## tetragonal MnMg4STe4 (I-4, no. 82)
PBEsol results
formation energy: -0.75 eV/atom

## MoRu3Al2 (Cmmm)
r2SCAN results
density: 9.084 g/cm³
mean distance to the nearest neighbour: 2.610 Å
lattice constant a: 4.282 Å
lattice constant b: 12.77 Å
lattice constant c: 3.029 Å
mean distance from the Mo site to its 8 nearest neighbours: 2.613 Å

## elpasolite BiAgCs2Cl6, holes
r2SCAN+SOC results
Seebeck coefficient at 900 K (doping 1e+18 per cm³): 665 μV/K
Seebeck coefficient at 900 K (doping 1e+19 per cm³): 466 μV/K
Seebeck coefficient at 900 K (doping 1e+20 per cm³): 270 μV/K
Seebeck coefficient at 900 K (doping 1e+21 per cm³): 82 μV/K

## monoclinic Al4GaInN3P3 (Cm, no. 8), [100] axis strained uniaxially by +3%
SevenNet-l3i5 (machine-learned potential) results
lowest optical phonon at the zone centre (negative if imaginary): 76.55 cm⁻¹

## orthorhombic MnAl2WO8 (manganese aluminum tungsten oxide) (Cmmm, no. 65)
r2SCAN+U and HSE06 results
static dielectric constant: 28.6

## tetragonal SrCuSn intermetallic (P4/nmm, no. 129)
LDA results
volume: 24.0 Å³/atom

## SrMoF6 (P-1)
r2SCAN+U results
mean on site force constant (Sr): 66 N/m
mean on site force constant (Mo): 601 N/m
mean on site force constant (F): 132 N/m

## monoclinic W2BaTeO9 (P2_1, no. 4)
r2SCAN results
remark: signs depend on the cell's orientation
piezoelectric stress coefficient (e34): 0.09 C/m²
piezoelectric stress coefficient (e36): 0.17 C/m²

## Pnma NiSi(011) on Pmn21 Ag3PS4(110)
r2SCAN+rVV10 results
shortest distance across: 2.21 Å
interface dipole: 0.100 eV

## monoclinic In2Ag2TeS3 (C2, no. 5)
r2SCAN+rVV10 and r2SCAN results
remark: signs depend on the cell's orientation
piezoelectric strain coefficient (d34): 14.7 pC/N
piezoelectric strain coefficient (d36): 9.1 pC/N

## trigonal ZnCdSr2O2S2 (P3m1, no. 156)
r2SCAN results
formation energy: -1.98 eV/atom

## tetragonal FeTe (iron telluride) (I-4m2, no. 119), double counting: fixed, bands: pbesol, kelvin: 600
PBEsol+DMFT at 600 K with a fixed double counting results
magnetic ions' share of the states at the poorer edge of the gap by DMFT, taken as 0 if there is no gap or a wide band sets it: 0.00 %
mean lasting moment of the Fe atoms by DMFT: 2.84 μB

## orthorhombic Ga4CO4 (Cmc2_1, no. 36)
PBEsol results
volume: 13.6 Å³/atom

## tetragonal Ca2Rh4AlSi3 (calcium rhodium aluminum silicide) (P-4m2, no. 115)
r2SCAN results
formation energy: -0.97 eV/atom

## tetragonal CaW2Al4 intermetallic (I4/mmm, no. 139)
r2SCAN results
field gradient Vzz (Al): -3.23 ×10²¹ V/m²
field gradient's asymmetry (Al): 0.49
quadrupole coupling size (Al): 11.4 MHz
highest NQR line (Al): 3.29 MHz

## tetragonal CrCoAl2 intermetallic (P4/mmm, no. 123), (103)-oriented surface
r2SCAN results
surface energy: 1.98 J/m2

## monoclinic Mo3TaS4Te4 (Pm, no. 6), substitutional Bi on the Te site (BiTe) (site 3 of 4), 1/8 substitution
rev-vdW-DF2 results
density of states within about 0.4 eV of the Fermi level: 0.296 states/eV per atom

## monoclinic Bi4Mg2CaSrCs4 (C2, no. 5)
r2SCAN results
density: 4.931 g/cm³
mean distance to the nearest neighbour: 3.356 Å

## orthorhombic Sc5Ga2As2 (scandium gallium arsenide) (Cmce, no. 64)
r2SCAN results
net magnetic moment: 0.10 μB/atom

## cubic In2Si2O7 (Fd-3m, no. 227)
r2SCAN results
mean linear thermal expansion at 300 K: 7.5 ppm/K
mean linear thermal expansion from 300 to 1000 K: 9.2 ppm/K
fully quasi harmonic thermal expansion at 300 K: 7.9 ppm/K
mean Gruneisen parameter at 300 K: 1.96
thermal pressure at 300 K: 5.7 MPa/K
zero point swelling: 0.81 % of volume

## trigonal CaAs2O6 (P-31m, no. 162), temperature: 1600
PET-MAD, by classical dynamics at 300 K results
linear thermal expansion at 300 K in dynamics under a universal potential: 8.9 10⁻⁶/K

## monoclinic SrIn2NpCl8 (strontium indium neptunium chloride) (P2/m, no. 10)
r2SCAN+rVV10 results
states at Fermi level with spin-orbit coupling: 0.36 per eV per atom

## trigonal CsCdCrCl6 (cesium cadmium chromium chloride) (P312, no. 149)
r2SCAN+U+rVV10 shifted to the HSE06 gap results
refractive index at long wavelengths: 1.72
electronic permittivity: 2.94
refractive index at 589 nm: 1.75
birefringence at long wavelengths: 0.015
birefringence at 589 nm: 0.018
Abbe number: 29

## amorphous 93SiO2·7SrO
r2SCAN+rVV10 results
remark: a learned potential made the glass; the cells have voids; this method failed its lab check; its conductivities tend to be low
Allen-Feldman thermal conductivity (600 K): 1.04 W/(m K)

## orthorhombic RhTaO4 (rhodium tantalum oxide) (Pnc2, no. 30)
HSE06 results
theoretical band gap: 2.63 eV

## monoclinic MnZrSe3 (manganese zirconium selenide) (C2/m, no. 12), 300 K
r2SCAN results
median free path (heat carriers): 19 nm
median speed (heat carriers): 2.0 km/s
median lifetime (heat carriers): 9.4 ps

## tetragonal Ti4TaMn5 intermetallic (P4/mmm, no. 123)
r2SCAN results
site moments (Ta): -0.17 μB

## monoclinic La4N2S3 (C2/c, no. 15), 300 K
r2SCAN results
lattice thermal conductivity (a): 1.8 W/(m K)
lattice thermal conductivity (b): 1.9 W/(m K)
lattice thermal conductivity (c): 1.8 W/(m K)

## monoclinic Er3Ni2Ga4 intermetallic (C2/m, no. 12)
isotropic Eliashberg theory in PBEsol results
superconducting temperature by isotropic Eliashberg theory: 2.2 K

## monoclinic C9H16O5Si2 (C2/c, no. 15)
r2SCAN+rVV10 results
field gradient Vzz (Si): -4.29 ×10²¹ V/m²
field gradient's asymmetry (Si): 0.42

## I-AuBr
r2SCAN+rVV10 results
density: 8.34 g/cm³
experiment: AuBr (tetragonal): density = 8.2 g/cm³ (298 K)

## orthorhombic Ba2ScInS5 (barium scandium indium sulfide) (Cmc2_1, no. 36)
r2SCAN+SOC results
valence spin splitting: 0.00 meV
valence spin splitting coefficient α: 0.11 eV Å
conduction spin splitting: 0.00 meV